| crystal | symmetry | case | functional | result |
|---|---|---|---|---|
| Mo3WTe8 | #44 | (010) biaxial strain, ε = -0.75% | r2SCAN+rVV10 | lattice constant a 3.520 Å; lattice constant b 28.53 Å; lattice constant c 6.097 Å; density 8.096 g/cm³; mean distance to the nearest neighbour 2.719 Å; shortest distance from Te to its first shell of neighbours 2.719 Å |
| Mo6Fe11C5 | #12 | - | r2SCAN | shear modulus 93.8 GPa; Young's modulus 245 GPa; Poisson ratio 0.31; density 8.44 g/cm³; hydrostatic bulk modulus 210 GPa; universal anisotropy index 0.24 |
| Cs3CeEr3Se8 | #166 | - | r2SCAN+rVV10 | hole mass (in the ab plane) 0.74 m_e; hole mass (along c) 12 m_e |
| CsHSO4 (cesium bisulfate) | #14 | - | r2SCAN | highest phonon frequency 3039 cm-1; highest longitudinal phonon frequency at gamma 3039 cm-1; mean phonon frequency 614 cm-1; Debye temperature of the mean phonon frequency 1178 K; widest phonon gap 1577 cm-1; zero point energy 114.2 meV/atom |
| HoCo2Si2 | I4/mmm | - | r2SCAN | resistivity at 300 K 13.0 μΩ cm |
| Mg2Zn2SeTe3 | #115 | - | LDA | calculated band gap 1.59 eV |
| interface between In and In2AsP(001) | - | - | r2SCAN | interface energy 0.371 J/m² |
| Sr2Zn2O2SeS | #156 | - | r2SCAN | rms displacement at 298 K (Sr, c) 0.113 Å; rms displacement at 298 K (Sr, perpendicular to c) 0.087 Å; rms displacement at 298 K (Zn, c) 0.093 Å; rms displacement at 298 K (Zn, perpendicular to c) 0.109 Å; rms displacement at 298 K (O, c) 0.093 Å; rms displacement at 298 K (O, perpendicular to c) 0.099 Å |